Calculated properties

When RbTlSb [C2/m] is calculated with r2SCAN+rVV10, the V_zz(Sb) is 29.2 ×10²¹ V/m², the antimony electric field gradient (EFG) asymmetry parameter is 0.50, the abs(C_Q) for Sb is 383 MHz and the highest Sb NQR frequency is 110 MHz.